{"compound": "RhRuF₆", "space_group": "R3̄", "method": "DFT-HSE06", "sizes of the largest moments within atomic spheres (Ru) [μB]": 0.66}
{"compound": "CsNiIrBr6", "space_group": "P312", "method": "DFT-HSE06", "sizes of the largest moments within atomic spheres (Ni) [μB]": 1.65}
{"compound": "FeAl₂SnO₆", "space_group": "P1", "method": "DFT-HSE06", "sizes of the largest moments within atomic spheres (Fe) [μB]": 3.41}
{"compound": "C₁₂H₁₀CuN₂O₆", "space_group": "Cc", "method": "DFT-HSE06", "sizes of the largest moments within atomic spheres (Cu) [μB]": 0.75}
{"compound": "RbTlUCl6", "space_group": "P-31c", "method": "DFT-HSE06", "sizes of the largest moments within atomic spheres (U) [μB]": 1.88}
{"compound": "Ca2Fe2O5", "space_group": "Ima2", "method": "DFT-HSE06", "sizes of the largest moments within atomic spheres (Fe) [μB]": 3.92, "sizes of the largest moments within atomic spheres (O) [μB]": 0.12, "experiment": "Ca2Fe2O5 (Pnma): ordered moment 4.5 μB (for Fe, 4.2 K)"}
{"compound": "RbKV2Br8", "space_group": "R-3", "method": "DFT-HSE06", "sizes of the largest moments within atomic spheres (V) [μB]": 1.75}
{"compound": "Mo₂P₄O₁₅", "space_group": "P2₁", "method": "DFT-HSE06", "sizes of the largest moments within atomic spheres (Mo) [μB]": 0.41}
{"compound": "CrIrO₄", "space_group": "P2/c", "method": "DFT-HSE06", "sizes of the largest moments within atomic spheres (Cr) [μB]": 2.29, "sizes of the largest moments within atomic spheres (Ir) [μB]": 0.67, "sizes of the largest moments within atomic spheres (O) [μB]": 0.21}
{"compound": "TmCrO₄", "space_group": "I4₁22", "method": "DFT-HSE06", "remark": "4f moments left out", "sizes of the largest moments within atomic spheres (Cr) [μB]": 0.79}
{"compound": "Cu₂InO₄", "space_group": "I4₁/a", "method": "DFT-HSE06", "sizes of the largest moments within atomic spheres (Cu) [μB]": 0.69}
{"compound": "BaCoTaO₅", "space_group": "C2/c", "method": "DFT-HSE06", "sizes of the largest moments within atomic spheres (Co) [μB]": 2.94, "sizes of the largest moments within atomic spheres (O) [μB]": 0.18}
{"compound": "K₂Na₂AcO₄", "space_group": "C2/m", "method": "DFT-HSE06", "sizes of the largest moments within atomic spheres (O) [μB]": 0.44}
{"compound": "Ti₂O₃", "space_group": "Cc", "method": "DFT-HSE06", "sizes of the largest moments within atomic spheres (Ti) [μB]": 0.67}
{"compound": "Ag3CuSb3Se8", "space_group": "R-3m", "method": "DFT-HSE06", "sizes of the largest moments within atomic spheres (Cu) [μB]": 0.38, "sizes of the largest moments within atomic spheres (Se) [μB]": 0.12}
{"compound": "FeClO2", "space_group": "P2/c", "method": "DFT-HSE06", "sizes of the largest moments within atomic spheres (Fe) [μB]": 4.06}
{"compound": "BiV5O10", "space_group": "P1", "method": "DFT-HSE06", "sizes of the largest moments within atomic spheres (V) [μB]": 1.45}
{"compound": "BaYCuFeO5", "space_group": "P4mm", "method": "DFT-HSE06", "sizes of the largest moments within atomic spheres (Fe) [μB]": 3.76, "sizes of the largest moments within atomic spheres (Cu) [μB]": 0.68, "sizes of the largest moments within atomic spheres (O) [μB]": 0.22}
{"compound": "NaBa2Cu3O6", "space_group": "Fmmm", "method": "DFT-HSE06", "sizes of the largest moments within atomic spheres (Cu) [μB]": 0.66, "sizes of the largest moments within atomic spheres (O) [μB]": 0.19}
{"compound": "CsMnInF₆", "space_group": "Imma", "method": "DFT-HSE06", "sizes of the largest moments within atomic spheres (Mn) [μB]": 4.21}
{"compound": "K₆Fe₃Br₁₄", "space_group": "P1", "method": "DFT-HSE06", "sizes of the largest moments within atomic spheres (Fe) [μB]": 4.09, "sizes of the largest moments within atomic spheres (Br) [μB]": 0.14}
{"compound": "C₁₂H₂₀Ca₂CuN₆O₂₂", "space_group": "P1̄", "method": "DFT-HSE06", "sizes of the largest moments within atomic spheres (Cu) [μB]": 0.75}
{"compound": "Li₂V₃O₆", "space_group": "P1", "method": "DFT-HSE06", "sizes of the largest moments within atomic spheres (V) [μB]": 1.45}
{"compound": "Sr₆YCr(BO₃)₆", "space_group": "R3̄", "method": "DFT-HSE06", "sizes of the largest moments within atomic spheres (Cr) [μB]": 2.47}